Simulation summary

Compound	Space group	Method	Total magnetic moment per formula unit [μB]
Fe₄O₇Sr	P6₃/m, No. 176	r²SCAN+U	0.00